First-principles data

| Crystal | Symmetry | System | Method | Remark | Result |
|---|---|---|---|---|---|
| Ba₃LaO₄ | C2/m | -4.5% (001) biaxial strain | DFT-r2SCAN | without LO-TO splitting | highest Γ-point phonon frequency 397 cm-1 |
| Tl₂AgMnBr₆ | R-3 | - | r2SCAN+U+rVV10 | - | average volume per atom 29 Å3/atom |
| Sc11Ti13N22 | C2/m | dilute Cu solute | DFT-r2SCAN | - | E_sol(Cu) 3.46 eV; solution energy of Cu at the solubility limit 3.46 eV; change in supercell volume due to one Cu atom 1.3 Å^3; excess of the dissolution enthalpy at saturation over its element-referenced value 0.00 eV |
| BaCa₂MoN₄ | Pbca | - | DFT-r2SCAN | - | B_0 74 GPa |